- Nb2FePtSn2 in No. 122: AK13 directional harmonic mean hole mass ⟨1/mh*⟩⁻¹ 1.161 mₑ
- RbHSO3 in No. 2: DFT (LDA) (remark: doubtful) directional harmonic mean hole mass ⟨1/mh*⟩⁻¹ 5.334 mₑ